Computed values

r²SCAN gives Ti3V3Pd2 (space group R32, rhombohedral) an E_f of -0.27 eV/atom. r2SCAN+U predicts that BiCrPaO5 (space group C2/c, monoclinic) has a dNN(Cr–O) of 1.97 Å, a dNN(Pa–O) of 2.13 Å and a dNN(Bi–O) of 2.17 Å. r2SCAN with HSE06 band edges predicts that interstitial H in rutile HfO2 (space group P42/mnm) (in the growth that favours it most) has a defect formation energy at the valence band maximum (q = +1) of -1.82 eV and a defect formation energy at the valence band maximum (q = -1) of 6.21 eV. r2SCAN with HSE06 band edges gives the N(O) defect in BaAg2MgV2O8 (space group P-3, trigonal) (Wyckoff site 6g, x = 0.09, y = 0.33, z = 0.68) a number of unpaired electrons per defect of charge +3 of 0.00, a number of unpaired electrons per defect of charge +2 of 1, a number of unpaired electrons per defect of charge 0 of 1 and a number of unpaired electrons per defect of charge -1 of 0.00. GGA-PBEsol gives Fe4PtNi (space group Cmmm, orthorhombic) a total magnetic moment per atom of 1.85 μB/atom. r²SCAN predicts that InAl2B2As5 (space group R3m, rhombohedral) (+1.12% shear, axes [11-20] and [0001]) (remark: without LO-TO splitting) has a top zone-centre optical mode of 621 1/cm. r2SCAN shifted to the HSE06 gap predicts that RbMgH2F (space group P4/mmm, tetragonal) has a long-wavelength limit of the optical refractive index n∞ of 1.66, an electronic dielectric constant of 2.77, a refractive index at a wavelength of 589 nm of 1.69, a birefringence in the long-wavelength limit of 0.073, a refractive-index anisotropy at 589 nm of 0.085 and a constringence of 35. r²SCAN predicts that NiIr4 (space group I4/m) has a saturation magnetisation μ_0M_s of 0.21 T and a spin polarization at the Fermi level of -23 %. r²SCAN gives Dy2B4C (space group Immm, orthorhombic) a real part ε1 of the complex permittivity for 633 nm light of -2.0 and an Im(ε) at 633 nm of 12. r²SCAN gives LaPtZn2Ge (space group Imm2, orthorhombic) a hyperbolic window width of 0.00 eV and a ⟨ε2^inter⟩ (800–2500 nm) of 28. r²SCAN gives Mg2PdSn2 (space group C2/m, monoclinic) a bare Drude plasma energy of 4.13 eV, a minimum unscreened ħω_p over polarizations of 3.48 eV, a lowest plasmon frequency of 13.54 eV, a solar absorptance of an opaque sample of 40 %, a VLT (10 nm film) of 17 % and a hyperbolic window width of 0.00 eV. HSE predicts that SrNi2As2 (space group I4/mmm, tetragonal) ((100) biaxial strain, ε = +1.5%) has a lowest q = 0 optical phonon frequency ν_opt (minus sign if imaginary) of -25.02 1/cm.